CsAgP (Cmce, orthorhombic) (temperature: 300, mass of: Ag, mass: 197.0) was studied in Boltzmann equation in PET-MAD, on a structure that the potential relaxed and DFT didn't, with Ag's mass set to 197, where its share of the lattice thermal conductivity that is tunnelling between modes at 300 K by the Boltzmann equation in a learned potential, with one element's mass changed equals 9.10 %, its share of the heat-carrying phonons' scattering that is by four-phonon collisions at 300 K by the Boltzmann equation in a learned potential, with one element's mass changed equals 20.7 %, its free path beyond which half of the heat is carried at 300 K by the Boltzmann equation in a learned potential, with one element's mass changed equals 12.2 nm, its lattice thermal conductivity along a at 300 K by the Boltzmann equation in a learned potential, with one element's mass changed equals 1.11 W/(m K), its lattice thermal conductivity along b at 300 K by the Boltzmann equation in a learned potential, with one element's mass changed equals 0.69 W/(m K) and its lattice thermal conductivity along c at 300 K by the Boltzmann equation in a learned potential, with one element's mass changed equals 1.02 W/(m K).